First-principles data

With r2SCAN+rVV10, we obtain for Li3Mg2Sn3 (Immm, orthorhombic) a volume of the unit cell of 337.3 Å³, a number of atoms in the cell of 16 and a volume per atom of 21.08 Å³.

With DFT-PBE, we obtain for Zn4SnGe3O12 (Cm) a volume of the unit cell of 596.3 Å³, a number of formula units Z of 2 and a volume per atom of 14.91 Å³.

Calculations on Ga2Sn2O3 (P-3, trigonal) with r2SCAN+rVV10 yield a volume of the unit cell (70 atoms) of 1199 Å³ and a volume per atom of 17.13 Å³.

Calculations on BaAlSi (P-6m2, hexagonal) with PET-MAD-S 1.6 (machine-learned potential) yield a volume of the unit cell of 83.05 Å³ and a number of atoms in the cell of 3.

With DFT-r2SCAN, we obtain for Rb2H2TeO5 (P-1, triclinic) a volume of the unit cell of 307.0 Å³ and a number of formula units Z of 2.

With DFT-HSE06, we obtain for Y20Hf9N32 (Cm, monoclinic) a volume of the unit cell (Z = 2) of 1730 Å³ and a volume per atom of 14.18 Å³.

Calculations on PdNi2AgCu2 (Cmmm) with DFT-r2SCAN yield a volume of the unit cell of 178.8 Å³ and a number of atoms in the cell of 12.

With r2SCAN+SOC, we obtain for Ti4RuAg (P4/mmm, tetragonal) a volume of the unit cell of 97.21 Å³ and a number of formula units Z of 1.

Calculations on PtNiSi (F-43m, cubic) with PET-OMat-S (machine-learned potential) yield a volume of the unit cell of 176.8 Å³, a number of formula units Z of 4 and a volume per atom of 14.74 Å³.

Calculations on BaMg2O3 (Immm, orthorhombic) with DFT-PBEsol yield a volume of the unit cell (12 atoms) of 158.2 Å³.

With PET-OMat-S (machine-learned potential), we obtain for Cu2O (Pn-3m) a volume of the unit cell of 78.56 Å³, a number of atoms in the cell of 6 and a volume per atom of 13.09 Å³.

Calculations on C3Si7 (Imm2) with DFT-HSE06 yield a volume of the unit cell (Z = 2) of 283.7 Å³.